First-principles data

Within PET-OMAD-S (machine-learned potential), BaSr3Mg4 [Im-3m] is found to have a unit cell volume of 577.6 Å³, a number of formula units Z of 2 and a volume per atom of 36.10 Å³. CaPt [R-3m] was studied in r2SCAN+rVV10, where its unit cell volume (hexagonal axes) equals 346.0 Å³ and its number of formula units Z equals 6. Within r²SCAN, ZrGe3 [Pmma] is found to have a unit cell volume of 458.6 Å³ and a number of atoms in the cell of 24. CaCuSb [P6_3/mmc] was studied in r²SCAN, where its unit cell volume equals 140.2 Å³ and its number of formula units Z equals 2. Within r²SCAN, Sr6HoSc(BO3)6 [R-3] is found to have a unit cell volume (hexagonal axes) of 1201 Å³ and a number of formula units Z of 3. K2BeGeTe4 [I-4] was studied in LDA, where its unit cell volume (16 atoms) equals 495.0 Å³. Within PBE, LaSc2YO6 [R32] is found to have a unit cell volume (hexagonal axes, Z = 3) of 395.0 Å³ and a volume per atom of 13.17 Å³. Within r²SCAN, NbV5Sb2 [P-4m2] is found to have a unit cell volume (Z = 1) of 123.5 Å³. Within r²SCAN, Cd7Se6Te [C2/m] is found to have a unit cell volume (28 atoms) of 668.3 Å³ and a volume per atom of 23.87 Å³. Ba2Sr2S3O [I4/mmm] was studied in HSE06, where its unit cell volume (16 atoms) equals 446.5 Å³ and its volume per atom equals 27.90 Å³. CaNi3P6 [P2/m] was studied in r²SCAN, where its unit cell volume (Z = 1) equals 156.2 Å³. Within PBEsol, Li2AuCu3 [P4/mmm] is found to have a unit cell volume (6 atoms) of 77.71 Å³ and a volume per atom of 12.95 Å³. Within PET-OMat-S (machine-learned potential), Ir2Ni [P-3m1] is found to have a unit cell volume of 40.37 Å³ and a number of formula units Z of 1. Within PBEsol, PbTe3 [P4/mmm] is found to have a unit cell volume of 129.3 Å³ and a number of formula units Z of 1. Ta6C3N [R3] was studied in PET-MAD-S 1.6 (machine-learned potential), where its unit cell volume (hexagonal axes) equals 380.7 Å³ and its number of formula units Z equals 3. Within PBEsol, BaSn2Te3 [P-3m1] is found to have a unit cell volume (Z = 1) of 208.0 Å³ and a volume per atom of 34.67 Å³.